Sc6RhAl2 [P-62m, no. 189] was studied in DFT-r2SCAN, where its magnetic moment per formula unit equals 2.51 μB.
Within HSE06+D3, Pd4Te3Br4 [P-1, no. 2] is found to have a magnetic moment per formula unit of 0.00 μB.
Y3Co2In3 [Amm2] was studied in DFT-r2SCAN, where its magnetic moment per formula unit equals 0.00 μB.
Ni2Cu4Al [R3m] was studied in DFT-r2SCAN (remark: another spin order may be lower), where its magnetic moment per formula unit equals 0.59 μB.